NY [P63/mmc, hexagonal] was studied in the relaxation of a second structure type (r2SCAN+rVV10), where its ΔE_g (DFT, original phase → rock salt) equals -0.53 eV and its volume change on transformation to the rock-salt structure equals -14.5 %.